Computed values

r2SCAN+rVV10 run on cubic Na₂MoO₄ finished: volume of the conventional unit cell (56 atoms) = 733.0 Å³
MACE-MPA-0 (machine-learned potential) run on LuScTaNbO8 (P2) finished: volume of the conventional unit cell (12 atoms) = 148.5 Å³
PET-OMAD-S (machine-learned potential) run on AuAg5 (P4/mmm) finished: volume of the conventional unit cell = 99.85 Å³, number of formula units Z = 1, volume per atom = 16.64 Å³
DFT-PBEsol run on HfSi₂C₃ (P3m1) finished: volume of the conventional unit cell = 72.80 Å³, number of formula units Z = 1
DFT (r2SCAN) run on CoNi₅ (Amm2) finished: volume of the conventional unit cell (12 atoms) = 126.6 Å³
r2SCAN+rVV10 run on L12 PdCu₃ (Pm-3m) finished: volume of the conventional unit cell (Z = 1) = 49.26 Å³
r2SCAN+U run on Ba₂NiPoO₆ (C2/m) finished: volume of the conventional unit cell = 592.0 Å³, number of formula units Z = 4
RPBE+D3 run on β-GaSe finished: volume of the conventional unit cell (Z = 4) = 203.9 Å³
DFT-PBEsol run on CsCdP (P4/nmm) finished: volume of the conventional unit cell = 172.2 Å³, number of atoms in the cell = 6, volume per atom = 28.69 Å³
mBEEF run on Sr3Si5 (P-62m) finished: volume of the conventional unit cell (8 atoms) = 204.5 Å³
DFT (r2SCAN) run on Th₂Al (I4/mcm) finished: volume of the conventional unit cell (Z = 4) = 338.6 Å³
DFT (r2SCAN) run on Cu₃O₂ (I-42d) finished: volume of the conventional unit cell (20 atoms) = 273.2 Å³, volume per atom = 13.66 Å³